Formula, Space group, Case, Method, Result
hexagonal MnFeGe, P-62m, "neutral vacant Ge site (next to 6 Fe and 3 Mn), calculated in a cell of 27 atoms", AM05, density of states within about 0.4 eV of the Fermi energy 0.898 states/eV per atom; near-EF spin polarization -17.33 %; net spin magnetic moment per cell 42.92 Bohr magnetons; highest spin moment of any atom 2.873 Bohr magnetons
monoclinic Au3Sn2Sb2, C2/m, "Au-site Li (7-fold site), 1 out of 12", LDA, density of states within about 0.4 eV of the Fermi energy 0.429 states/eV per atom
rhombohedral Co5Te6, R-3, -, HSE06, density of states within about 0.4 eV of the Fermi energy 0.399 states/eV per atom
orthorhombic Ba2AuZn3, Fmmm, "neutral vacant Ba site (next to 4 Au and 8 Zn), calculated in a cell of 36 atoms", HSE06, density of states within about 0.4 eV of the Fermi energy 0.590 states/eV per atom
hexagonal Y6NiSiGe, P-6, -, r2SCAN, density of states within about 0.4 eV of the Fermi energy 1.171 states/eV per atom; G_VRH 25.42 GPa; modulus of elasticity (Hill average) 67.35 GPa; ΔH_mix relative to Y6NiSi2 (P-62m) and Y6NiGe2 (P-62m) -0.602 meV atom⁻¹; Voigt-Reuss-Hill Poisson ratio ν_VRH 0.325; longitudinal acoustic velocity (polycrystalline average) 4.374 km s⁻¹
hexagonal Ti6TaSiC4, P-6m2, "neutral vacant Ta site, calculated in a cell of 48 atoms", HSE06, density of states within about 0.4 eV of the Fermi energy 0.296 states/eV per atom
Mg9In2Al, P4/mmm, "neutral Mg vacancy (site 1 of 4), 48-atom cell", v2-sregTM, density of states within about 0.4 eV of the Fermi energy 0.418 states/eV per atom
rhombohedral Mg2AlB6, R-3m, -, rSCAN, density of states within about 0.4 eV of the Fermi energy 0.158 states/eV per atom